Q: What does r²SCAN give for Fe2IrZn [P4/mmm]?
A: The EFG tensor eigenvalue V_zz for Fe is -4.75 ×10²¹ V/m², the EFG tensor eigenvalue V_zz for Zn is 2.81 ×10²¹ V/m², the zinc electric field gradient (EFG) asymmetry parameter is 0.00, the Zn quadrupolar coupling magnitude is 8.30 MHz and the Zn NQR frequency ν_NQR (highest line) is 2.49 MHz.